{"formula": "Ge2Se3", "sg": "R-3", "xc": "rev-vdW-DF2", "cell volume V (hexagonal axes, Z = 6) [Å³]": 708.6}
{"formula": "Na2HgSnSSe3", "sg": "Cm", "xc": "PET-OMAD-S (machine-learned potential)", "unit cell volume (16 atoms) [Å³]": 427.4}
{"formula": "NaCaReO5", "sg": "P4/nmm", "xc": "DFT (r2SCAN)", "cell volume (16 atoms) [Å³]": 254.9, "volume per atom [Å³]": 15.93}
{"formula": "AgAuSe", "sg": "Fddd", "xc": "DFT (PBEsol)", "unit cell volume [Å³]": 1053, "number of formula units Z": 16, "volume per atom [Å³]": 21.95}